Computed values

According to r2SCAN+U, FeZnCa2Si4O12 (#5) (remark: without LO-TO splitting) has a highest-frequency Γ mode without LO–TO splitting of 1053 1/cm.
According to r2SCAN+rVV10, hexagonal WC(10-10) on top of trigonal La2O3(0001) (remark: this method failed a lab check: work of separation) has an interfacial work of separation of 1.38 J/m².
According to r2SCAN+U with independent particles and r2SCAN+U's gap, MgV2O5 (Cmcm) (gap: own, wavelength: 589, thickness: 500) has an absorption coefficient at 589 nm of 0.00 per μm, a photovoltaic efficiency limit for an absorber thickness of 500 nm of 12.4 % and an IPA optical dielectric constant of 4.15.
According to HSE06 + SOC, electrons in BaBiO(BO3) (Pnma) has a thermopower S with 1e+18 carriers/cm³ at 900 K of -774 μV/K, a thermopower S with 1e+19 carriers/cm³ at 900 K of -576 μV/K, a thermopower S with 1e+20 carriers/cm³ at 900 K of -379 μV/K and a thermopower S with 1e+21 carriers/cm³ at 900 K of -186 μV/K.
At the HSE06 level, LiIBr2 (#194) (+2% uniaxial strain along [1-100], other dimensions held) shows a theoretical min. direct gap of 1.800 eV.
According to r2SCAN + SOC, holes in Sb2TeS5 (Cmcm) (remark: The undoped crystal's own electrons and holes change the coefficient by 10 μV/K or more up to 10¹⁹ per cm³ at 600 K and up to 10²⁰ at 900 K, and the second set's often at heavier doping and lower temperature too. Those values, of which some even have their sign reversed, hang on the gap, and on giving electrons and holes the same relaxation time. r2SCAN usually makes a gap too narrow) has a thermopower S with 1e+18 carriers/cm³ at 600 K of -166 μV/K, a thermopower S with 1e+19 carriers/cm³ at 600 K of 351 μV/K, a thermopower S with 1e+20 carriers/cm³ at 600 K of 263 μV/K and a thermopower S with 1e+21 carriers/cm³ at 600 K of 91 μV/K.
According to r2SCAN, PtNiLa2C (#123) has a NN Ni–C separation of 1.81 angstrom, a NN La–C separation of 2.66 angstrom and a NN La–Pt separation of 3.21 angstrom.
At the r2SCAN level, AgCu5Y6 (#65) shows a density of electronic states at εF of 0.54 per eV per atom.